Computed values

Within r2SCAN meta-GGA, tetragonal Ca2Ir4AlSi3 (P-4m2, #115) is found to have an imaginary dielectric function ε2 (interband only) at 3 eV of 13 and an imaginary dielectric function ε2 (interband only) at 5 eV of 5.8.
Within r2SCAN meta-GGA, orthorhombic CuAsTe (Pnma, #62) is found to have an imaginary dielectric function ε2 (interband only) at 0.5 eV of 21, an imaginary dielectric function ε2 (interband only) at 0.75 eV of 13, an imaginary dielectric function ε2 (interband only) at 1 eV of 13, an imaginary dielectric function ε2 (interband only) at 1.25 eV of 11, an imaginary dielectric function ε2 (interband only) at 1.5 eV of 11 and an imaginary dielectric function ε2 (interband only) at 2 eV of 12.
Within r2SCAN meta-GGA, tetragonal BaMg9Pt2 (I4_1/amd, #141) is found to have an imaginary dielectric function ε2 (interband only) at 0.5 eV of 119, an imaginary dielectric function ε2 (interband only) at 0.75 eV of 69, an imaginary dielectric function ε2 (interband only) at 1 eV of 45, an imaginary dielectric function ε2 (interband only) at 1.25 eV of 29, an imaginary dielectric function ε2 (interband only) at 1.5 eV of 22 and an imaginary dielectric function ε2 (interband only) at 2 eV of 14.
hexagonal Pd2SbTe2 (P6_3/mmc, #194) was studied in r²SCAN+rVV10, where its imaginary dielectric function ε2 (interband only) at 0.5 eV equals 52, its imaginary dielectric function ε2 (interband only) at 0.75 eV equals 53, its imaginary dielectric function ε2 (interband only) at 1 eV equals 72, its imaginary dielectric function ε2 (interband only) at 1.25 eV equals 46, its imaginary dielectric function ε2 (interband only) at 1.5 eV equals 23 and its imaginary dielectric function ε2 (interband only) at 2 eV equals 21.